First-principles data

ScCoPdIn (F-43m) was studied in r²SCAN with spin–orbit coupling, where its orbital magnetic moment of cobalt with spins along c equals 0.058 μ_B, its orbital magnetic moment of palladium with spins along c equals 0.010 μ_B, its mL(Co) with spins along the a direction equals 0.062 μ_B and its mL(Pd) with spins along the a direction equals 0.002 μ_B. Hf3Mn2Ag (P4/mmm) (at 5 GPa) was studied in OFR2, where its volume per atom equals 16.1 Å³/atom.